Simulation summary

[DFT (r2SCAN)] Fe3Pd3Pt2 (Pmmm, no. 47): elastic constant (C11) = 254 GPa, elastic constant (C12) = 177 GPa, elastic constant (C13) = 166 GPa, elastic constant (C22) = 258 GPa, elastic constant (C23) = 162 GPa, elastic constant (C33) = 280 GPa
[DFT (r2SCAN)] SrPdIn6 (P4/mmm, no. 123): elastic constant (C11) = 81.1 GPa, elastic constant (C12) = 30.2 GPa, elastic constant (C13) = 44.8 GPa, elastic constant (C33) = 84.0 GPa, elastic constant (C44) = 21.3 GPa, elastic constant (C66) = 20.5 GPa
[DFT (r2SCAN)] CaZnSn (P63/mmc, no. 194): elastic constant (C11) = 133 GPa, elastic constant (C12) = 35.5 GPa, elastic constant (C13) = 20.3 GPa, elastic constant (C33) = 51.0 GPa, elastic constant (C44) = 30.9 GPa
[r²SCAN+rVV10] La2Te4SeS (Amm2, no. 38): elastic constant (C44) = 15.8 GPa, elastic constant (C55) = 15.3 GPa, elastic constant (C66) = 53.5 GPa
[DFT (r2SCAN)] Mg2CrPt9 (P4/mmm, no. 123): elastic constant (C11) = 302 GPa, elastic constant (C12) = 166 GPa, elastic constant (C13) = 171 GPa, elastic constant (C33) = 299 GPa, elastic constant (C44) = 114 GPa, elastic constant (C66) = 105 GPa
[DFT (r2SCAN)] LiGeBS4 (I-4, no. 82): elastic constant (C11) = 79.3 GPa, elastic constant (C12) = 16.0 GPa, elastic constant (C13) = 40.8 GPa, elastic constant (C33) = 69.1 GPa, elastic constant (C44) = 38.9 GPa, elastic constant (C66) = 23.2 GPa
[r²SCAN+rVV10 and r²SCAN] BaSb (P-6m2, no. 187): elastic constant (C11) = 55.6 GPa, elastic constant (C12) = 31.6 GPa, elastic constant (C13) = 13.1 GPa, elastic constant (C33) = 43.8 GPa, elastic constant (C44) = 18.8 GPa
[DFT (r2SCAN)] YScAs (I4/mmm, no. 139): elastic constant (C11) = 136 GPa, elastic constant (C12) = 55.3 GPa, elastic constant (C13) = 45.5 GPa, elastic constant (C33) = 158 GPa, elastic constant (C44) = 53.6 GPa, elastic constant (C66) = 67.0 GPa
[DFT (r2SCAN)] Pd8Si2As (C2/m, no. 12): elastic constant (C11) = 206 GPa, elastic constant (C12) = 141 GPa, elastic constant (C13) = 134 GPa, elastic constant (C22) = 239 GPa, elastic constant (C23) = 175 GPa, elastic constant (C33) = 206 GPa
[r²SCAN+U] CaY2MoO6 (P1): elastic constant (C44) = 64.9 GPa, elastic constant (C55) = 62.8 GPa, elastic constant (C66) = 59.5 GPa, elastic constant (C14) = 7.7 GPa, elastic constant (C15) = 2.8 GPa, elastic constant (C16) = -10.9 GPa
[DFT (r2SCAN)] V4WPt5 (P4/mmm, no. 123): elastic constant (C11) = 495 GPa, elastic constant (C12) = 15.8 GPa, elastic constant (C13) = 141 GPa, elastic constant (C33) = 411 GPa, elastic constant (C44) = 159 GPa, elastic constant (C66) = 62.9 GPa
[r²SCAN+rVV10] Cs2SnSe3 (C2/m, no. 12): elastic constant (C44) = 1.4 GPa, elastic constant (C55) = 8.5 GPa, elastic constant (C66) = 1.7 GPa, elastic constant (C15) = 5.0 GPa, elastic constant (C25) = 0.2 GPa, elastic constant (C35) = -1.8 GPa